Calculated properties

Formula & Symmetry & System & Theory & Remark & Result \\
\hline
CaI$_{2}$Cl$_{4}$ & Imma & - & HSEsol & - & calculated E$_{g}$ 2.28 eV \\
Y3Rh2Ag & P4/mmm & +1.5% biaxial strain in the (001) plane & PET-OMAD-S (machine-learned potential) & - & cell volume per atom 20.8 Å³ per atom \\
YScIn$_{2}$N$_{4}$ & P4/mmm & - & DFT-HSE06 & - & wavenumber of the lowest-lying optical phonon at the Brillouin zone centre (negative if imaginary) 51.24 cm-1 \\
Im-3m Fe(110) on R3m GeTe(11-20) & - & - & r2SCAN+rVV10 & this method failed a lab check: work of separation & W$_{sep}$ 2.27 J/m² \\
MgHf$_{4}$Ir$_{5}$ & P4/mmm & - & DFT-r2SCAN & - & spectral width of the indefinite-permittivity range 0.27 eV; interband ε$_{2}$ averaged over 800–2500 nm 26 \\
La$_{2}$TaNbS$_{8}$ & C2 & - & DFT-PBEsol & - & shear modulus (VRH average) 28.38 GPa; Young's modulus E in the Hill approximation 75.44 GPa; highest zone-center phonon frequency of the computed cell 417.5 cm-1; Poisson's ratio (Hill) 0.329; polycrystalline longitudinal sound velocity 4.751 km/s; transverse elastic wave velocity in the polycrystal 2.397 km/s \\
OsC$_{3}$O$_{3}$I$_{2}$ & C2/m & - & r2SCAN+rVV10 & - & distance to the convex hull 39 meV per atom; cohesive energy 5.45 eV atom⁻¹; ρ 4.55 g cm⁻³; formation enthalpy with spin-orbit coupling -0.644 eV atom⁻¹ \\
CaZnSi$_{2}$O$_{6}$ & C2/c & - & r2SCAN + SOC & - & spin-orbit-induced spin splitting in the valence band 0.00 meV; valence-band spin-splitting constant 0.00 eV Å; conduction band spin-splitting energy 0.00 meV; CB spin-splitting coefficient α 0.00 eV Å \\